Simulation summary

Formula  Space group  Functional  Result
Cs2BrCl  P4/mmm  PET-MAD-S 1.6 (machine-learned potential)  unit cell volume 151.6 Å³; number of formula units Z 1
ZrNbGe (zirconium niobium germanide)  I4/mmm  r2SCAN  unit-cell volume 223.4 Å³; number of atoms in the cell 12
Ce2Ni2In intermetallic  P4/mbm  PBE  cell volume V 207.6 Å³; number of formula units Z 2; volume per atom 20.76 Å³
WMo3N4 (tungsten molybdenum nitride)  P-3m1  PET-OMAD-S (machine-learned potential)  unit cell volume 78.92 Å³; number of formula units Z 1
Hg2TeS  P-4m2  r2SCAN  unit cell volume 122.8 Å³; number of formula units Z 1
BaMg5Ag2 intermetallic  Immm  r2SCAN  volume of the unit cell (Z = 2) 409.9 Å³
TiNbMoAl intermetallic  F-43m  r2SCAN  unit cell volume (Z = 4) 261.6 Å³
Pd2In3 intermetallic  P-3m1  CHGNet 0.3.0 (machine-learned potential)  volume of the conventional unit cell 103.9 Å³; number of atoms in the cell 5
Hg8S7Se  P3m1  PBEsol  unit-cell volume (16 atoms) 412.5 Å³; volume per atom 25.78 Å³
Li2TeO3 (lithium tellurite)  Cmm2  PBE+D3(BJ)  conventional cell volume 164.7 Å³; number of formula units Z 2
PtSe2Br6  P-1  rev-vdW-DF2  unit cell volume (Z = 1) 276.8 Å³
TlCaI3 (thallium calcium iodide)  R3c  vdW-DF-cx  cell volume (hexagonal axes, 30 atoms) 1260 Å³; volume per atom 41.99 Å³
B2NSb  R3m  HSE06  unit cell volume (hexagonal axes) 285.6 Å³; number of atoms in the cell 24
Co34LiBO36  Pm  r²SCAN+U  cell volume 838.8 Å³; number of atoms in the cell 72
BeZnGe2As4  I-42m  HSE06  cell volume V 337.8 Å³; number of atoms in the cell 16; volume per atom 21.11 Å³
Hf2ZrRuN4 (hafnium zirconium ruthenium nitride)  Pmmm  PBE  unit cell volume 91.17 Å³; number of atoms in the cell 8
VTiSi4  F222  PBE  unit cell volume (24 atoms) 321.8 Å³; volume per atom 13.41 Å³
In2MgSeSTe2  P1  PBEsol  unit cell volume 213.9 Å³; number of formula units Z 1
SbNbO4  Cmc2_1  PBEsol  conventional cell volume (24 atoms) 331.0 Å³
CaZnAl6 intermetallic  P4/mmm  r2SCAN  unit cell volume 157.7 Å³; number of atoms in the cell 8
CaYHf2N4 (calcium yttrium hafnium nitride)  P2/m  r2SCAN  cell volume 102.7 Å³; number of atoms in the cell 8
Hf2MnRh intermetallic  P4/mmm  PET-OMAD-S (machine-learned potential)  cell volume V (4 atoms) 63.61 Å³; volume per atom 15.90 Å³
Li2SrCa2 intermetallic  P4_2/mnm  PBE  volume of the conventional unit cell (Z = 4) 719.8 Å³
HfAuAgZn  F-43m  r2SCAN  unit cell volume 277.0 Å³; number of formula units Z 4